Calculated properties

| compound | space group | case | method | remark | E_surf [J m⁻²] |
|---|---|---|---|---|---|
| orthorhombic Cd₃SeS₂(0 1 0) | Cmc2₁, #36 | - | r²SCAN+rVV10 | - | 0.5 |
| RuNbO4 | I41md | (110) surface, 7.2 Å film | hybrid DFT (HSE06) | doubtful: it includes the strain energy of another functional's geometry | 1.2 |
| Ba2ZnGe2O7 | P-421m | (201) surface | DFT (r2SCAN) | - | 0.8 |
| orthorhombic YScSb₂(0 1 0) | Pmmn, #59 | 12.0 Å thick film | r²SCAN+rVV10 | - | 0.7 |
| Ag4SiO4 | P42/n | (111) surface | DFT-PBEsol | - | 0.5 |
| InGaAl3BiSb4 | R3m | (11-23) surface | r²SCAN+rVV10 | - | 0.7 |
| trigonal MgScTa₂N₄(101̄1) | P3̄m1, #164 | - | DFT (r2SCAN) | - | 2.3 |
| Ti2V3N5 | C2/m | (31-1) surface | DFT (r2SCAN) | - | 2.0 |
| orthorhombic ordered Mg₁.₄Zn₁.₆InNS₃(1 1 0) | Pmc2₁, #26 | - | DFT (r2SCAN) | - | 0.6 |
| monoclinic Ba₂CaSn₂N₂(0 1 1) | P2₁/m, #11 | - | DFT (r2SCAN) | - | 0.5 |
| tetragonal Sc₂O₂Te(0 0 1) | I4/mmm, #139 | terminated by half a layer of Te, with Sc beneath | DFT (r2SCAN) | - | 0.5 |
| monoclinic AuCoS₂(0 1 0) | P2/c, #13 | 16.6 Å thick film | vdW-DF3-opt1 | doubtful: it includes the strain energy of another functional's geometry | 0.8 |
| Ca4IrGa12 | Im-3m | (110) surface | DFT (r2SCAN) | - | 0.8 |
| tetragonal TiSiSb(1 0 0) | P4/nmm, #129 | 5.4 Å thick film | PET-OMAD-S (machine-learned potential) | - | 1.6 |
| wadsleyite (Mg2SiO4) | Imma | (121) surface | DFT (r2SCAN) | - | 1.7 |
| tetragonal Nb₄VSi₃(1 0 1) | I4/mcm, #140 | Nb-terminated, with Si beneath | DFT (r2SCAN) | - | 2.4 |
| orthorhombic Al₃SbTe₃(1 1 1) | Pmm2, #25 | - | r²SCAN+rVV10 | - | 0.5 |
| PrTiN2 | R-3m | (10-11) surface | DFT (r2SCAN) | - | 1.1 |
| CuBSeS | Cc | (221) surface | DFT (r2SCAN) | - | 0.4 |
| orthorhombic LiCuGaAlS₄(1 1 0) | P222₁, #17 | - | r²SCAN+rVV10 | - | 0.8 |
| Ti3V2Ge3 | P63/mcm | (11-22) surface | DFT (r2SCAN) | - | 2.0 |
| AgInAl4Se8 | C2 | (111) surface | DFT (r2SCAN) | may be polar | 0.5 |
| cubic VWTc₂(2 1 1) | Fm3̄m, #225 | - | DFT-PBEsol | - | 3.4 |
| tetragonal Nb₄MoSb₄(1 1 0) | I4/m, #87 | Sb-terminated, with Nb beneath | DFT (r2SCAN) | - | 0.7 |